* trigonal NaCoGe₂O₆ (#162): r2SCAN meta-GGA conventional cell volume (Z = 1) 117.9 Å³
* trigonal Sm₆O₆TeS₂ (#162): DFT (PBEsol) conventional cell volume (Z = 1) 268.4 Å³
* monoclinic Ga₇AlP₃As₅ (#6): DFT (PBEsol) conventional cell volume (16 atoms) 347.2 Å³
* monoclinic ordered Hf₀.₂₅Zr₀.₇₅O₂ (#10): PET-OMat-S (machine-learned potential) conventional cell volume (12 atoms) 155.8 Å³